Computed values

formula & space group & case & method & remark & result & measured \\
\hline
LaCuGe & P-6m2 & - & LDA & - & formation energy -0.65 eV atom⁻¹ & - \\
tetragonal AgPt$_2$Zr$_2$ & P4/mbm & - & r²SCAN & - & ε$_2$ at 3 eV excluding the intraband (Drude) term 14; ε$_2$ at 5 eV excluding the intraband (Drude) term 9.0 & - \\
tetragonal RuLi$_6$N$_4$ & P4$_2$/nmc & - & HSE06 & - & calculated min. direct gap 1.48 eV & - \\
monoclinic LaTaO4 & P21/c & F on O's site, site 4e at 0.16 -0.01 0.14, in the growth that favours it most & r2SCAN with HSE06 band edges & further charges may be stable & formation energy E$_f$ of the defect with charge +1 for a Fermi level at the top of the valence band -3.72 eV; formation energy E$_f$ of the defect with charge 0 for a Fermi level at the top of the valence band 1.09 eV & - \\
monoclinic Sb$_2$SSe$_2$ & C2/m & 0.5 GPa & rev-vdW-DF2 & doubtful & hole effective mass m$_h$* harmonically averaged over directions 0.337 m_e & - \\
rhombohedral Ag$_3$RhLi$_4$ & R$\bar{3}$m & - & LDA & doubtful: it includes the strain energy of another functional's geometry & formation energy -0.13 eV atom⁻¹ & - \\
rhombohedral boron carbide & R$\bar{3}$m & Si incorporated on the C sublattice, Wyckoff 3a (0, 0, 0), at the chemical potential limit that most favors the defect & r2SCAN with HSE06 band edges & further charges may be stable & formation energy E$_f$ of the defect with charge +1 for a Fermi level at the top of the valence band -0.35 eV; formation energy E$_f$ of the defect with charge 0 for a Fermi level at the top of the valence band 0.56 eV & - \\
orthorhombic FeZnF$_4$ & Cmmm & (100) facet, terminated by F over ZnFeF$_2$, from the bulk band edges & HSE06 & - & surface electron affinity 3.88 eV & - \\
rhombohedral Ta$_3$MnCa$_4$N$_8$ & R$\bar{3}$m & - & r²SCAN & - & product of resistivity and electron mean free path along the least favourable axis 24.8 ×10⁻¹⁶ Ω m²; transport spin polarisation -17 % & - \\
trigonal Al$_3$Sr$_3$Ge$_2$SbO$_{14}$ & P321 & La incorporated on the Sr sublattice, growth conditions most conducive to defect formation & r2SCAN with HSE06 band edges & - & formation energy E$_f$ of the defect with charge +1 for a Fermi level at the top of the valence band -3.28 eV; formation energy E$_f$ of the defect with charge -1 for a Fermi level at the top of the valence band 5.95 eV & - \\
hexagonal ZnCuIr$_2$Ba$_4$ & P$\bar{6}$m2 & - & r2SCAN+rVV10 & metallic, and in good metals electrons carry most of the heat & Pugh's ratio B/G 3.75; P-wave velocity V$_P$ 2.27 km/s; transverse sound velocity 1.01 km/s; v$_m$ 1.14 km/s; Θ$_D$ 103 K; minimum lattice thermal conductivity 0.22 W m-1 K-1 & - \\
tetragonal Sn$_2$Cu$_2$Sc & I4/mmm & - & r²SCAN & - & unscreened Drude ħω_p 4.18 eV; energy of the lowest plasmon mode 14.51 eV; −Re(ε)/Im(ε) at a wavelength of 633 nm 0.16; solar absorptance α$_s$ (opaque) 43 %; T$_{vis}$ of a 10 nm film 26 %; hyperbolic bandwidth 0.00 eV & - \\
Zr2Rh on H-terminated diamond(111) & - & - & r2SCAN with HSE06 band edges & this method failed its lab check & φ$_{Bn}$ 4.11 eV; φ$_{Bp}$ 1.18 eV & - \\
Li2Al2Se3Te & C2 & - & SevenNet-0+D3(BJ) (machine-learned potential) & - & lowest zone-centre optic mode frequency (negative when imaginary) 57.57 cm^-1 & - \\
tetragonal Cu$_2$Pd$_3$Co & P4/mmm & (100) facet, terminated by a half-occupied layer of CoCu$_2$ over 3 Pd & r²SCAN & - & average surface stress (f$_{xx}$ + f$_{yy}$)/2 (positive in tension) 1.7 N/m & - \\
Y7Au2S2 & Imm2 & - & r²SCAN & - & cell volume per atom 25.2 Å^3/atom & - \\
orthorhombic CaCs$_2$S$_2$ & Ibam & - & LMBJ & - & effective mass of electrons 0.77 m_e & - \\
trigonal HfSrTeO$_6$ & P$\bar{3}$1c & at 600 kelvin & r²SCAN & - & a-axis κ$_{ph}$ within one 100 nm crystallite 2.8 W m-1 K-1; intragrain lattice thermal conductivity along b for a grain size of 100 nm 2.8 W m-1 K-1; c-axis κ$_{ph}$ within one 100 nm crystallite 1.4 W m-1 K-1 & - \\
P$\bar{3}$m1 SrMg$_2$Sb$_2$(0001)/Pn$\bar{3}$m SiC$_2$N$_4$(111) heterostructure & - & - & r2SCAN+rVV10 with HSE06 band edges & - & valence band lineup (SrMg$_2$Sb$_2$ measured from SiC$_2$N$_4$) 3.12 eV; conduction band lineup (SrMg$_2$Sb$_2$ measured from SiC$_2$N$_4$) -1.15 eV & - \\
cubic Mn$_4$Be$_3$Ge$_3$O$_{12}$Se & P$\bar{4}$3n & - & r2SCAN+U & - & hull distance 0.0 meV atom⁻¹; ρ 3.96 g/cc & - \\
HZO (HfZrO$_4$) & Pc & H–vacancy defect pair ($\mathrm{H_{i}}$–$\mathrm{V_{Hf}}$), ordered arrangement of the alloy atoms & HSE06 & the host may rearrange around v_Hf–H_i(+2); a lower state of v_Hf–H_i(+2) may be missing; shallow levels aren't counted & maximum stable charge 2 e & - \\
orthorhombic GaAgLa & Pmma & - & r²SCAN & - & mean net atomic charge of La from Bader analysis 1.49 e; mean net atomic charge of Ag from Bader analysis -0.72 e; mean net atomic charge of Ga from Bader analysis -0.76 e & - \\
CoWO3F2 & Cmcm & - & PBE+U & - & cell volume per atom 13.3 Å^3/atom & - \\
orthorhombic In$_4$PtIrBa$_2$ & Amm2 & ε = +2% along [010], all other strain components zero & vdW-DF-C09 & doubtful & DOS near E$_F$ (about ±0.2 eV) 0.420 states/eV per atom & - \\
monoclinic Re$_2$Ti$_2$S$_7$Te & Pm & same cell size and shape as W$_2$Re$_2$S$_7$Te & r2SCAN+D3(BJ) & - & DOS near E$_F$ (about ±0.4 eV) 0.313 states/eV per atom; shear modulus (VRH average) 31.86 GPa; VRH Young's modulus 79.76 GPa; Poisson's ratio (Voigt–Reuss–Hill average) 0.252 & - \\
CaCrH5 & Pnma & - & r²SCAN & - & calculated energy gap 0.25 eV & - \\
tetragonal GaAu$_6$Cu & I4/mmm & - & r²SCAN & - & real part of the dielectric function at 633 nm -13; imaginary dielectric function ε$_2$(633 nm) 4.9 & - \\
DyVO4 & I41/amd & - & r2SCAN+D4 & - & isotropic modulus of rigidity 55.0 GPa; Young's modulus (isotropic average) 147 GPa; Poisson's ratio of a randomly oriented polycrystal 0.335; second-order elastic constant C$_{11}$ 272 GPa; second-order elastic constant C$_{12}$ 52.2 GPa; second-order elastic constant C$_{13}$ 91.9 GPa & C11 242 GPa (tetragonal I4_1/amd, 298 K, Brillouin scattering), C12 50 GPa (tetragonal I4_1/amd, 298 K, Brillouin scattering) \\
RbMnBr2Cl & R-3m & - & r2SCAN+U+rVV10 & - & electron occupation of the 4p subshell per rubidium atom 6.0; VBM-referenced center of mass of the occupied Rb 4p partial DOS -9.92 eV; electron occupation of the 3d subshell per manganese atom 5.2; VBM-referenced center of mass of the occupied Mn 3d partial DOS -3.23 eV; electron occupation of the 4p subshell per bromine atom 5.6; VBM-referenced center of mass of the occupied Br 4p partial DOS -1.97 eV & - \\
tetragonal YLa$_2$Ge$_2$ & P4/mbm & - & r²SCAN & - & net spin moment 0.19 Bohr magnetons per atom & - \\
tetragonal ZrTe$_4$ & P4/mcc & - & r2SCAN+rVV10 & metallic, and in good metals electrons carry most of the heat & electronic part of the thermal conductivity (WF law, r2SCAN, 300 K) 8.1 W m-1 K-1; Pugh's ratio B/G 1.26; P-wave velocity V$_P$ 3.17 km/s; transverse sound velocity 1.97 km/s; v$_m$ 2.17 km/s; Θ$_D$ 204 K; minimum lattice thermal conductivity 0.40 W m-1 K-1 & - \\
KSn2 & P63/mmc & - & r²SCAN & - & elastic constant C$_{11}$ 51.4 GPa; elastic constant C$_{12}$ 19.1 GPa; elastic constant C$_{13}$ 19.5 GPa; elastic constant C$_{33}$ 52.2 GPa; elastic constant C$_{44}$ 16.7 GPa & - \\